First-principles data

According to DFT-r2SCAN, BaHf(PO4)2 (P-3m1) has a volume of the conventional unit cell (12 atoms) of 180.4 Å³.

At the r2SCAN+rVV10 level, Ge2 La5 P2 (Cmce) shows a unit cell volume of 973.8 Å³ and a number of formula units Z of 4.

According to MS-PBEl, Cr1 Rh1 (P4/mmm) has a conventional cell volume (Z = 1) of 25.07 Å³.

According to PET-OMAD-S (machine-learned potential), As1 In2 P1 (Pm) has a cell volume of 321.2 Å³ and a number of formula units Z of 3.

At the r2SCAN+rVV10 level, Cs2 H52 Mg25 (I-42m) shows a volume of the conventional unit cell of 1722 Å³ and a number of formula units Z of 2.

According to r2SCAN+rVV10, As2 Li1 Rb2 Sn1 (Ibam) has a unit-cell volume (Z = 4) of 709.2 Å³ and a volume per atom of 29.55 Å³.

At the B3LYP level, ordered Cd$_{0.25}$Zn$_{0.25}$Hg$_{0.5}$S$_{0.25}$Te$_{0.75}$ (Amm2) shows a unit cell volume of 526.0 Å³ and a number of atoms in the cell of 16.

According to DFT-r2SCAN, YZnSbO (P4/nmm) has a unit cell volume of 156.4 Å³, a number of atoms in the cell of 8 and a volume per atom of 19.54 Å³.